DFT results

| Compound | Space group | Theory | Remark | Result |
|---|---|---|---|---|
| hexagonal nitrogen | P6₃/mmc | PBEsol+D3 | doubtful: it relaxed to a cell whose proportions differ from the given one's by over 8% | cell volume V 84.90 Å³; number of atoms in the cell 4; volume per atom 21.22 Å³ |
| hexagonal mercury telluride | P6₃mc | rSCAN | - | cell volume V (12 atoms) 429.3 Å³; volume per atom 35.77 Å³ |
| monoclinic InGaPBi | Cm | SevenNet-l3i5 (machine-learned potential) | - | cell volume V 708.1 Å³; number of formula units Z 6 |
| monoclinic Rh₂BiAsS₂ | P2₁ | HSE06 hybrid DFT | - | cell volume V (12 atoms) 212.9 Å³ |
| tetragonal beryllium silicon nitride | P4̄m2 | HSE06 hybrid DFT | - | cell volume V (4 atoms) 32.92 Å³ |
| cubic LiPt₇ | Fm3̄m | PET-OMat-S (machine-learned potential) | - | cell volume V 483.5 Å³; number of atoms in the cell 32 |
| cubic Y₂AuMg | Fm3̄m | rev-vdW-DF2 | - | cell volume V 388.2 Å³; number of atoms in the cell 16 |
| tetragonal Ti₂FePtSb₂ | I4̄2d | HSE06 hybrid DFT | - | cell volume V 431.2 Å³; number of formula units Z 4 |
| tetragonal CdPbP₂ | I4̄2d | PET-MAD-S 1.6+D3(BJ) (machine-learned potential) | - | cell volume V 425.2 Å³; number of formula units Z 4 |
| C24H26N4S2 | P-1 | r2SCAN+rVV10 | - | cell volume V (56 atoms) 509.0 Å³ |
| tetragonal ordered Cd₀.₅Hg₀.₅Se | P4̄m2 | r2SCAN meta-GGA | - | cell volume V 117.2 Å³; number of atoms in the cell 4; volume per atom 29.29 Å³ |
| tetragonal ScHfZr₄Ge₄ | P4/m | r2SCAN meta-GGA | - | cell volume V (10 atoms) 194.2 Å³ |
| tetragonal Zn₂AlO₃F | P4₁ | r2SCAN meta-GGA | - | cell volume V (28 atoms) 291.8 Å³ |
| cubic Ca₂ZnSn | Fm3̄m | DFT (PBEsol) | - | cell volume V 409.9 Å³; number of atoms in the cell 16 |
| monoclinic InGaAs₂ | Cm | HISS | - | cell volume V 600.4 Å³; number of formula units Z 6; volume per atom 25.02 Å³ |
| orthorhombic RaInP | Pnma | r2SCAN+rVV10 | - | cell volume V (12 atoms) 380.9 Å³; volume per atom 31.74 Å³ |
| CaNi5AlGa | Cmcm | PET-OMat-S (machine-learned potential) | - | cell volume V (Z = 4) 425.7 Å³; volume per atom 13.30 Å³ |
| tetragonal Rh₂CuSi₂ | P4/mbm | DFT (PBEsol) | - | cell volume V 129.6 Å³; number of atoms in the cell 10; volume per atom 12.96 Å³ |
| monoclinic Al₄N₂PAs | Pm | HSE06 hybrid DFT | - | cell volume V (Z = 1) 123.2 Å³ |
| Ca6Ag2Zn | Fmmm | r2SCAN meta-GGA | - | cell volume V (36 atoms) 1103 Å³ |
| rhombohedral RbYTl₂I₆ | R3 | DFT (PBEsol) | - | cell volume V (hexagonal axes) 1386 Å³; number of atoms in the cell 30; volume per atom 46.19 Å³ |
| V2ZrCrN4 | Pmmm | PET-OMat-S (machine-learned potential) | - | cell volume V (8 atoms) 78.10 Å³ |
| hexagonal ordered W₀.₅Mo₀.₅Se₂ | P6̄m2 | GFN1-xTB (tight binding) | - | cell volume V (6 atoms) 116.1 Å³ |
| beta-silicon carbide | - | GFN1-xTB (tight binding) | - | cell volume V 90.16 Å³; number of atoms in the cell 8 |
| tetragonal InGaAl₂N₄ | P4̄m2 | DFT (PBE) | - | cell volume V 97.06 Å³; number of formula units Z 1 |
| orthorhombic ZnCdTi₄O₁₀ | Amm2 | DFT (PBEsol) | - | cell volume V 440.7 Å³; number of formula units Z 2 |
| triclinic C₁₅H₁₀Br₂ClHgN₃O | P1̄ | r2SCAN+rVV10 | - | cell volume V 784.1 Å³; number of atoms in the cell 66 |
| tetragonal CaMnIrGe₂ | I4̄m2 | r2SCAN meta-GGA | - | cell volume V (10 atoms) 177.7 Å³; volume per atom 17.77 Å³ |
| monoclinic RaSn₂O₅ | C2/c | HSE06 hybrid DFT | - | cell volume V 1094 Å³; number of formula units Z 8 |
| orthorhombic TiW₂TaSi₄ | Pmm2 | r2SCAN meta-GGA | - | cell volume V (8 atoms) 119.1 Å³ |
| Cd2SnHg3Te6 | Cm | PET-OMAD-S (machine-learned potential) | - | cell volume V 661.6 Å³; number of atoms in the cell 24 |
| orthorhombic Ca₂La₂Zn | Cmcm | vdW-DF3-opt1 | - | cell volume V 634.9 Å³; number of atoms in the cell 20 |